- intermetallic Ta2Rh3Ir3 in No. 47: DFT (r2SCAN) energy above the convex hull 0.0 meV atom⁻¹, cohesive energy 7.41 eV/atom, DOS(EF) 0.36 per eV per atom, bare Sommerfeld coefficient 6.72 mJ/(mol K²), ρ_calc 17.71 g cm⁻³, heat of formation with spin-orbit effects included -0.708 eV/atom
- cobalt tin arsenide CoSnAs in No. 14: DFT (r2SCAN) energy above the convex hull 66 meV atom⁻¹, cohesive energy 3.69 eV/atom, DOS(EF) 0.45 per eV per atom, bare Sommerfeld coefficient 3.18 mJ/(mol K²), ρ_calc 7.82 g cm⁻³, heat of formation with spin-orbit effects included -0.072 eV/atom
- intermetallic YMg3 in No. 221: DFT (r2SCAN) energy above the convex hull 27 meV atom⁻¹, cohesive energy 2.38 eV/atom, DOS(EF) 0.94 per eV per atom, bare Sommerfeld coefficient 8.84 mJ/(mol K²), ρ_calc 2.65 g cm⁻³
- V4Rh5Cu in P4/mmm: DFT (r2SCAN) energy above the convex hull 58 meV atom⁻¹, cohesive energy 5.32 eV/atom, DOS(EF) 0.84 per eV per atom, bare Sommerfeld coefficient 19.7 mJ/(mol K²), ρ_calc 9.69 g cm⁻³